r²SCAN run on Sc3ZrCo intermetallic [#12] finished: mean Bader charge (Sc) = 1.11 e, mean Bader charge (Zr) = -1.06 e, mean Bader charge (Co) = -2.27 e
r2SCAN+U run on GeVO4 [Cmmm] finished: field gradient Vzz (Ge) = 3.70 ×10²¹ V/m², field gradient's asymmetry (Ge) = 0.78, quadrupole coupling size (Ge) = 17.5 MHz, highest NQR line (Ge) = 2.77 MHz, field gradient Vzz (V) = 9.39 ×10²¹ V/m², field gradient's asymmetry (V) = 0.04
r2SCAN with HSE06 band edges run on AlCuTeSe [#9], hydrogen interstitial (H_i), in the growth that favours it most (remark: further charges may be stable) finished: formation energy with Fermi level in mid gap = 1.55 eV
r²SCAN run on strontium platinum silicide (SrPt3Si2) [#194], iridium dopant on a platinum site (IrPt) (7-fold site), 1 in 18 finished: lattice constant a = 4.197 Å, lattice constant c = 14.55 Å, mean distance from the doped site to its 7 nearest neighbours = 2.571 Å, change in volume per atom = -0.136 %